Computed values

| crystal | symmetry | theory | result |
|---|---|---|---|
| La1 Ni1 Zn1 | P-62m, No. 189 | r²SCAN | ħΩ_p 3.6 eV; Fermi velocity vF (rms) 0.36 ×10⁶ m/s; ħω_ln 9.5 meV; ħω̄_2 11 meV; product λ⟨ω²⟩ of electron-phonon coupling strength and mean-square phonon energy 110 meV²; phonon energy at which the cumulative electron-phonon coupling λ(ω) reaches half its total 9.3 meV |
| Al4 Ir1 Pt3 Sr2 | P-4m2, No. 115 | PBEsol + spin-orbit coupling | ωp (E ∥ a) 4.0 eV; ħω_p,c 3.1 eV |
| InBi | P4/nmm | PBEsol + spin-orbit coupling | ħΩ_p 1.8 eV; Fermi velocity vF (rms) 0.50 ×10⁶ m/s; ħω_ln 5.3 meV; ħω̄_2 7.2 meV; product λ⟨ω²⟩ of electron-phonon coupling strength and mean-square phonon energy 12 meV²; phonon energy at which the cumulative electron-phonon coupling λ(ω) reaches half its total 5.2 meV |
| Au2 Ga2 In1 | P6_3/mmc, No. 194 | PBEsol + spin-orbit coupling | ωp (E ∥ a) 6.8 eV; ħω_p,c 4.5 eV |
| Au2 In3 Mg3 Rh1 | P-62m, No. 189 | r²SCAN | ħΩ_p 5.1 eV; Fermi velocity vF (rms) 0.85 ×10⁶ m/s; ħω_ln 9.1 meV; ħω̄_2 14 meV; product λ⟨ω²⟩ of electron-phonon coupling strength and mean-square phonon energy 61 meV²; phonon energy at which the cumulative electron-phonon coupling λ(ω) reaches half its total 8.4 meV |
| HfTi3N4 | Cmmm | PBEsol + spin-orbit coupling | ωp (E ∥ a) 7.0 eV; plasma energy ħω_p in the b direction 7.2 eV; ħω_p,c 7.2 eV |
| GdNiAl4 | Cmcm | GGA-PBEsol | plasma frequency per spin channel 2.7 eV; density of states at the Fermi level per spin 0.20 per eV per atom; λep in each spin channel 0.28; spin-resolved λtr (either spin channel) 0.28 |
| ErP | Fm-3m | r²SCAN | ħΩ_p 2.0 eV; Fermi velocity vF (rms) 0.66 ×10⁶ m/s; ħω_ln 27 meV; ħω̄_2 30 meV; product λ⟨ω²⟩ of electron-phonon coupling strength and mean-square phonon energy 95 meV²; phonon energy at which the cumulative electron-phonon coupling λ(ω) reaches half its total 31 meV |